Zn(H2PO4)2·2H2O (space group P21/c) by r2SCAN+rVV10 -> single-crystal elastic constant C44 35.0 GPa, single-crystal elastic constant C55 24.5 GPa, single-crystal elastic constant C66 25.8 GPa, single-crystal elastic constant C15 -13.7 GPa, single-crystal elastic constant C25 -4.6 GPa, single-crystal elastic constant C35 -18.3 GPa
Zn4GeTe5 (space group P3m1), temperature: 300 by r2SCAN+rVV10 -> κL along the highest-κ direction at 300 K (r2SCAN, BTE) 5.03 W/m·K, κL (avg., isotopically pure, 300 K, r2SCAN-BTE) 4.28 W/m·K, 4-phonon to total scattering rate ratio for heat-carrying modes (phonon BTE, r2SCAN, 300 K) 12.6 %, mean free path above which phonons carry half of the heat at 300 K (Boltzmann transport, r²SCAN) 47.9 nm, κph,a (300 K, r2SCAN BTE) 5.03 W/m·K, κL along b at 300 K (r2SCAN, phonon BTE) 5.03 W/m·K
CrMnPt6 (space group P4/mmm) by DFT (PBEsol) -> E_f -0.3 eV per atom
FeSn(BO3)2 (space group P-1), T/K = 600 by r2SCAN+U -> force from third-order IFCs as % of that from second-order IFCs at classical thermal displacements 18, four-phonon percentage of the total scattering rate of heat-carrying phonons 8, wave-like tunneling share of κL in percent 6
rubidium lithium molybdate (RbLiMoO4) (space group Cc), substitutional F impurity at the O site, Wyckoff position 4a (0.24, 0.21, 0.57) by r2SCAN with HSE06 band edges -> (+/0) donor level above the valence band 3.92 eV, (+/0) donor level below the conduction band 2.22 eV, (0/-) acceptor level above the valence band 5.46 eV, (0/-) acceptor level below the conduction band 0.67 eV
CdZn4O5 (space group I-4m2), p-type carriers by HSE06+SOC -> highest power factor normalised by the relaxation time at 300 K 16 ×10¹⁰ W/(m K² s), highest power factor normalised by the relaxation time at 600 K 36 ×10¹⁰ W/(m K² s), highest power factor normalised by the relaxation time at 900 K 57 ×10¹⁰ W/(m K² s)
Sr4YMg5 (space group P4/mmm) by DFT (r2SCAN) -> magnetic moment 0.0 μB per atom
WRu2Os (space group Ama2) by DFT (r2SCAN) -> cell volume per atom 14 Å³/atom